Computed values

| Crystal | Space group | Theory | Frequency of the lowest Γ-point optical mode (negative values denote imaginary frequencies) [cm-1] |
|---|---|---|---|
| TiRuCoP2 (titanium ruthenium cobalt phosphide) | I-4m2 | PBEsol | 98.63 |